crystal & symmetry & theory & specific heat capacity at constant volume cV (T = 298 K) [J/g·K] \\
\hline
Cs₂Mn₃S₄ & Ibam, No. 72 & r2SCAN+rVV10 & 0.373 \\
Y₃CuSnS₇ & P6₃, No. 173 & r2SCAN meta-GGA & 0.406 \\
SrTe3O8 & P42/m & r2SCAN meta-GGA & 0.384 \\
La4O4Se2S & Amm2 & r2SCAN meta-GGA & 0.302 \\
RbBeF₃ & P2₁2₁2₁, No. 19 & r2SCAN meta-GGA & 0.638 \\
BiSnO2F & P21/m & r2SCAN meta-GGA & 0.284 \\
manganous fluoride & Pa-3, No. 205 & r2SCAN+U & 0.708 \\
KVO₂(SO₄) & P2₁2₁2₁, No. 19 & r2SCAN meta-GGA & 0.704 \\
palladium hexafluoroantimonate & P-1, No. 2 & r2SCAN+rVV10 & 0.522 \\
La₄N₂Se₂S & C2/m, No. 12 & r2SCAN meta-GGA & 0.263 \\
Al₃AsTe₃ & Cm, No. 8 & r2SCAN+rVV10 & 0.296 \\
ZnBe₃Te₄ & P-43m, No. 215 & r2SCAN meta-GGA & 0.288 \\
Ba₃Cu₂Sc₂O₅S₂ & I4/mmm, No. 139 & r2SCAN meta-GGA & 0.395 \\
wurtz-kesterite CZSiS & - & r2SCAN meta-GGA & 0.501 \\